Simulation summary

crystal	space group	theory	result
Br	Cmce	rev-vdW-DF2	conventional cell volume 246.3 Å³; number of atoms in the cell 8; volume per atom 30.78 Å³
CdGeO4Zn	Pmma	PBE	cell volume V (14 atoms) 170.4 Å³
ClLaP	C2/m	r2SCAN+rVV10	unit-cell volume 318.4 Å³; number of formula units Z 4
GeIrLa	I41md	r2SCAN	volume of the unit cell 272.5 Å³; number of formula units Z 4
Fe9HfLa2	R-3m	r2SCAN	volume of the conventional unit cell (hexagonal axes, 36 atoms) 566.6 Å³
Zr4Ti2Zn9Al3	R-3m	PBE	volume of the conventional unit cell (hexagonal axes, Z = 3) 889.9 Å³; volume per atom 16.48 Å³
KO3Zr	C2/m	vdW-DF-cx	unit cell volume (Z = 4) 288.7 Å³; volume per atom 14.44 Å³
TlSe-type InS2Tl	-	optB88-vdW	volume of the unit cell (16 atoms) 424.1 Å³
LaSn	Pnma	PBE	cell volume (Z = 4) 258.2 Å³
As2PdSe3Y6	C2/m	r2SCAN	conventional cell volume (Z = 2) 584.9 Å³
NbPt8	I4/mmm	PBEsol	unit cell volume (Z = 2) 272.6 Å³
In4N5Sc	Cm	r2SCAN	unit cell volume 307.2 Å³; number of formula units Z 2
GeO4Si	Cmmm	rigid-ion Morse (force field)	unit cell volume 106.4 Å³; number of atoms in the cell 12
B1 CTa	-	PBE+D3	unit-cell volume (Z = 4) 87.76 Å³; volume per atom 10.97 Å³
C10H5F5Fe	P21/m	rVV10	volume of the conventional unit cell (Z = 2) 433.5 Å³
GaLiNiRu	F-43m	PET-OMat-S (machine-learned potential)	cell volume V 198.3 Å³; number of atoms in the cell 16
Mg3Pt3Zn2	P63/mcm	r2SCAN	unit cell volume 262.1 Å³; number of atoms in the cell 16
CaPt2	P63/mmc	r2SCAN	volume of the conventional unit cell (Z = 4) 224.8 Å³; volume per atom 18.74 Å³
Ca2Ge3O10Si	P-1	PBEsol	unit cell volume 175.2 Å³; number of atoms in the cell 16; volume per atom 10.95 Å³
CoMnSb6	C2/m	PET-OMat-S (machine-learned potential)	conventional cell volume (Z = 4) 790.8 Å³; volume per atom 24.71 Å³
GeNb2Te4	P21/c	r2SCAN+rVV10	unit cell volume (Z = 2) 372.1 Å³; volume per atom 26.58 Å³
LaNa2Se4Y	P2/m	HSE06	unit cell volume 216.7 Å³; number of formula units Z 1
Al2B4Ca2O11	P-1	r2SCAN	conventional cell volume 232.2 Å³; number of atoms in the cell 19
CuRhTi	Cmcm	r2SCAN	unit cell volume (12 atoms) 170.6 Å³; volume per atom 14.22 Å³